Simulation summary

Task: estimate the PBEsol+DMFT result for TiCo$_{2}$Ga (I4/mmm).
Answer: Sommerfeld coefficient γ 19.916 mJ/(mol K²)

Task: estimate the PBEsol+DMFT result for TiPt$_{5}$ (Cmmm).
Answer: Sommerfeld coefficient γ 11.838 mJ/(mol K²)

Q: What does PBEsol+DMFT give for CoNiCu (P3m1) (under an applied pressure of 12 GPa)?
A: The Sommerfeld coefficient γ is 43.56 mJ/(mol K²).

Task: estimate the PBEsol+DMFT result for the CrIr$_{3}$(0001) surface (P6$_{3}$/mmc) (6.4 Å thick film).
Answer: Sommerfeld coefficient γ 12.264 mJ/(mol K²)

Q: What does PBEsol+DMFT give for Ti$_{2}$Zn$_{2}$Sn (Cmmm) (lattice fixed to that of Sc$_{2}$Zn$_{2}$Sn)?
A: The Sommerfeld coefficient γ is 16.335 mJ/(mol K²).

Q: What does PBEsol+DMFT give for RuZn (Pm$\bar{3}$m)?
A: The Sommerfeld coefficient γ is 11.136 mJ/(mol K²).

Task: estimate the PBEsol+DMFT result for Mo$_{2}$Si (P$\bar{3}$m1).
Answer: Sommerfeld coefficient γ 4.842 mJ/(mol K²)

Task: estimate the PBEsol+DMFT result for TiCrMo$_{2}$C$_{2}$N$_{2}$ (P3m1) (superlattice period 1 + 1).
Answer: Sommerfeld coefficient γ 12.104 mJ/(mol K²)

Task: estimate the PBEsol+DMFT result for C$_{6}$H$_{8}$Cl$_{6}$Cu$_{2}$N$_{4}$ (P$\bar{1}$) ((001) in-plane biaxial strain of -1.6%) (remark: not the ground state).
Answer: Sommerfeld coefficient γ 34.58 mJ/(mol K²)

Task: estimate the PBEsol+DMFT result for Ti$_{3}$Ag$_{4}$ (I4/mmm).
Answer: Sommerfeld coefficient γ 21.336 mJ/(mol K²)

Task: estimate the PBEsol+DMFT result for Ru$_{3}$CoPt$_{2}$Ni$_{2}$ (Pmmm).
Answer: Sommerfeld coefficient γ 58.288 mJ/(mol K²)

Task: estimate the PBEsol+DMFT result for RuNi$_{2}$Cu (R3m).
Answer: Sommerfeld coefficient γ 21.416 mJ/(mol K²)

Task: estimate the PBEsol+DMFT result for Pd4S3O (I-42m).
Answer: Sommerfeld coefficient γ 1.456 mJ/(mol K²)

Task: estimate the PBEsol+DMFT result for the (001) surface of WCr (Imma) (12.8 Å film).
Answer: Sommerfeld coefficient γ 4.806 mJ/(mol K²)

Q: What does PBEsol+DMFT give for Ta$_{6}$NiPt (Pm$\bar{3}$)?
A: The Sommerfeld coefficient γ is 15.368 mJ/(mol K²).

In the lab, Mo (Im-3m) shows a Sommerfeld coefficient of 1.83 mJ/(mol K²) (natural isotopic composition).
Task: estimate the PBEsol+DMFT result for Mo (Fd$\bar{3}$m).
Answer: Sommerfeld coefficient γ 4.813 mJ/(mol K²)

Task: estimate the PBEsol+DMFT result for Co$_{3}$PdC (Pm$\bar{3}$m).
Answer: Sommerfeld coefficient γ 77.40 mJ/(mol K²)

Q: What does PBEsol+DMFT give for NbIrSi (Imma)?
A: The Sommerfeld coefficient γ is 4.065 mJ/(mol K²).

Task: estimate the PBEsol+DMFT result for RhPt$_{5}$ (P4/mmm) ((001) in-plane biaxial strain of +3%).
Answer: Sommerfeld coefficient γ 30.726 mJ/(mol K²)

Q: What does PBEsol+DMFT give for Cr$_{2}$TaZrC$_{4}$ (P2/m) (remark: not the ground state)?
A: The Sommerfeld coefficient γ is 50.112 mJ/(mol K²).

Task: estimate the PBEsol+DMFT result for W$_{2}$MoS$_{4}$Te$_{2}$ (P3m1).
Answer: Sommerfeld coefficient γ 1.431 mJ/(mol K²)

Task: estimate the PBEsol+DMFT result for HfV$_{2}$SnS$_{8}$ (P2/m).
Answer: Sommerfeld coefficient γ 60.02 mJ/(mol K²)

Q: What does PBEsol+DMFT give for TaRu$_{2}$In (P4/mmm)?
A: The Sommerfeld coefficient γ is 3.068 mJ/(mol K²).

Q: What does PBEsol+DMFT give for Nb3Cu (Cmmm)?
A: The Sommerfeld coefficient γ is 8.508 mJ/(mol K²).

Q: What does PBEsol+DMFT give for Ta$_{2}$VFe (Fm$\bar{3}$m)?
A: The Sommerfeld coefficient γ is 10.108 mJ/(mol K²).

Task: estimate the PBEsol+DMFT result for CoIr$_{2}$Pd$_{3}$ (R32) (lattice fixed to that of CoNi$_{2}$Pd$_{3}$).
Answer: Sommerfeld coefficient γ 34.464 mJ/(mol K²)

Task: estimate the PBEsol+DMFT result for IrCo$_{2}$RuSi$_{4}$ (Pmmm).
Answer: Sommerfeld coefficient γ 11.688 mJ/(mol K²)

Q: What does PBEsol+DMFT give for the (111) surface of Co (Fm-3m) (8.0 Å film)?
A: The Sommerfeld coefficient γ is 12.93 mJ/(mol K²).

Q: What does PBEsol+DMFT give for Mo$_{2}$SnN (R3m)?
A: The Sommerfeld coefficient γ is 7.644 mJ/(mol K²).

Task: estimate the PBEsol+DMFT result for PdSn (P63/mmc).
Answer: Sommerfeld coefficient γ 2.552 mJ/(mol K²)

Task: estimate the PBEsol+DMFT result for Ni$_{8}$Si (I4/mmm).
Answer: Sommerfeld coefficient γ 72.531 mJ/(mol K²)

Task: estimate the PBEsol+DMFT result for RuBC (P2$_{1}$/m).
Answer: Sommerfeld coefficient γ 3.498 mJ/(mol K²)